Task: estimate the r2SCAN meta-GGA result for the Sc₆Cs₂S₉ (0001) surface (P3̄1m).
Answer: surface energy per unit area 0.25 J/m2

Q: What does r2SCAN meta-GGA give for the ZnLaSbO (102) surface (P4/nmm)?
A: The surface energy per unit area is 0.54 J/m2.

Q: What does RPBE give for the PdCo (041) surface (Cmcm)?
A: The surface energy per unit area is 1.48 J/m2.

Task: estimate the r2SCAN meta-GGA result for the (112) surface of HfW2B4 (Immm).
Answer: surface energy per unit area 2.33 J/m2

Q: What does r2SCAN meta-GGA give for the Hf₂Ca₂ON₃ (011̄2) surface (R3̄m)?
A: The surface energy per unit area is 1.13 J/m2.

Q: What does r2SCAN meta-GGA give for the Nb₃Ge (110) surface (P1)?
A: The surface energy per unit area is 1.81 J/m2.

Task: estimate the r2SCAN meta-GGA result for the Ru₂YP₂ (001) surface (I4/mmm) (terminated by a half layer of Y, with P beneath).
Answer: surface energy per unit area 1.26 J/m2

Q: What does r2SCAN meta-GGA give for the Hg₂MgTe₃ (010) surface (Cc)?
A: The surface energy per unit area is 0.20 J/m2.

Task: estimate the r2SCAN meta-GGA result for the AlInCl₄ (102̄) surface (P2₁/c) (remark: perhaps lowered by a distortion).
Answer: surface energy per unit area 0.06 J/m2

Q: What does r2SCAN meta-GGA give for the Ta₃Y₈PbO₂₁ (111̄) surface (C2)?
A: The surface energy per unit area is 1.20 J/m2.

Q: What does r2SCAN meta-GGA give for the In₂TeSe (112̄0) surface (R3m)?
A: The surface energy per unit area is 0.51 J/m2.

Task: estimate the r2SCAN meta-GGA result for the AlRuTm₂ (102) surface (P4/mmm).
Answer: surface energy per unit area 1.47 J/m2

Q: What does HSE06 hybrid DFT give for the alpha-MgLiN (110) surface (F4̄3m) (slab thickness = 7.0 Å)?
A: The surface energy per unit area is 1.46 J/m2.

Task: estimate the r2SCAN+rVV10 result for the ZnCdCuTe₃ (100) surface (Cm).
Answer: surface energy per unit area 0.45 J/m2

Task: estimate the r2SCAN+rVV10 result for the (10-11) surface of InSnTe2 (R-3m).
Answer: surface energy per unit area 0.39 J/m2

Task: estimate the r2SCAN meta-GGA result for the Ru₂InO₆ (0001) surface (P3̄m1) (In-terminated, with 3 O beneath).
Answer: surface energy per unit area 0.80 J/m2

Task: estimate the DFT-LDA result for the (010) surface of Cd3SSeTe (Cc) (7.5 Å film) (remark: doubtful: it includes the strain energy of another functional's geometry).
Answer: surface energy per unit area 0.35 J/m2

Task: estimate the r2SCAN meta-GGA result for the Ni₄ScS₂ (211) surface (P4₂/mnm) (treated as non-magnetic).
Answer: surface energy per unit area 0.99 J/m2

Q: What does DFT-LDA give for the ZnAgAu₆Ba₂ (010) surface (C2/m) (slab thickness = 13.8 Å)?
A: The surface energy per unit area is 0.94 J/m2.

Q: What does r2SCAN meta-GGA give for the Zn₅Rh₆Si (011) surface (Immm) (terminated by a half layer of Zn, with Rh, Zn and Rh beneath)?
A: The surface energy per unit area is 2.12 J/m2.

Q: What does DFT-LDA give for the Cd₂Hg (001) surface (I4/mmm) (slab thickness = 17.3 Å) (remark: doubtful: it includes the strain energy of another functional's geometry)?
A: The surface energy per unit area is 1.02 J/m2.

Task: estimate the HSE06 hybrid DFT result for the Ga₄Sr₃ (010) surface (Immm) (slab thickness = 11.8 Å) (remark: doubtful: it includes the strain energy of another functional's geometry).
Answer: surface energy per unit area 0.80 J/m2

Task: estimate the r2SCAN meta-GGA result for the GdBaO₂ (0001) surface (R3̄m) (terminated by a half layer of Ba, with O beneath).
Answer: surface energy per unit area 0.64 J/m2

Task: estimate the r2SCAN meta-GGA result for the (130) surface of Mg2Co5B4 (Fmmm).
Answer: surface energy per unit area 2.18 J/m2

Task: estimate the r2SCAN meta-GGA result for the GaAg₁₆B₁₅Se₃₂ (100) surface (I4̄) (remark: perhaps lowered by a distortion).
Answer: surface energy per unit area 0.51 J/m2

Task: estimate the r2SCAN meta-GGA result for the Ga₂Sr₃O₆ (101) surface (I4/mmm) (slab thickness = 11.3 Å).
Answer: surface energy per unit area 0.93 J/m2

Task: estimate the r2SCAN meta-GGA result for the Al₇Cu₅Sr (011) surface (Imm2).
Answer: surface energy per unit area 1.21 J/m2

Task: estimate the r2SCAN meta-GGA result for the (211) surface of CaMg4Sn2 (P42/mnm).
Answer: surface energy per unit area 0.67 J/m2

Task: estimate the r2SCAN meta-GGA result for the Rh₂CoFe₄Mn (114) surface (P4/nmm).
Answer: surface energy per unit area 2.31 J/m2

Q: What does r2SCAN meta-GGA give for the In₄Ni₂Mn (201) surface (P4/mmm)?
A: The surface energy per unit area is 1.11 J/m2.

Task: estimate the r2SCAN+rVV10 result for the Fr₂Te (112̄3) surface (P6₃/mmc).
Answer: surface energy per unit area 0.29 J/m2

Q: What does r2SCAN+rVV10 give for the C₂H₃KS₃ (001) surface (P2₁/c) (H-terminated, with S beneath)?
A: The surface energy per unit area is 0.17 J/m2.